Calculated properties

r2SCAN gives monoclinic NbTa3Sc4O16 in C2 (remark: doubtful) a hole effective mass mh* harmonically averaged over directions of 2.554 m₀.

rVV10 gives triclinic C10H10Cl2ZnN6O2 in P-1 (remark: doubtful) a hole effective mass mh* harmonically averaged over directions of 1.726 m₀.

TASK predicts that Zn3HgS2Se2 in R3m has a hole effective mass mh* harmonically averaged over directions of 0.409 m₀.

TASK gives chalcopyrite MgGeAs2 (ε_biax = +1.2% in the (100) plane) a hole effective mass mh* harmonically averaged over directions of 0.266 m₀.

MS-B86bl predicts that hexagonal BaRbAs in P-62m has a hole effective mass mh* harmonically averaged over directions of 0.393 m₀.

LDA predicts that trigonal ZnCdMg2S4 in P3m1 (ε_biax = +2.4% in the (0001) plane) has a hole effective mass mh* harmonically averaged over directions of 0.676 m₀.

r2SCAN gives monoclinic SnFeLaSrO6 in Pc (remark: not the ground state; doubtful) a hole effective mass mh* harmonically averaged over directions of 1.125 m₀.

PBEsol predicts that rhombohedral Sn3Si3N8 in R3 (remark: doubtful) has a hole effective mass mh* harmonically averaged over directions of 1.313 m₀.

r2SCAN predicts that beta-CuCNS in R3m (-0.8% uniaxial strain along [11-20]) has a hole effective mass mh* harmonically averaged over directions of 0.704 m₀, a total energy per atom referenced to zero strain of 0.173 meV/atom and a σ_uniaxial (tensile > 0) of -0.286 GPa.

TASK gives trigonal Zn5HgS5Se in P3m1 a hole effective mass mh* harmonically averaged over directions of 0.621 m₀ and a median ħω of optical transitions of 7.447 eV.

PBEsol gives rhombohedral NiSrCl6 in R-3 (remark: doubtful: two programs disagree under PBEsol) a hole effective mass mh* harmonically averaged over directions of 3.291 m₀.

rVV10 gives orthorhombic GaBNP in Cmm2 (remark: doubtful) a hole effective mass mh* harmonically averaged over directions of 0.811 m₀.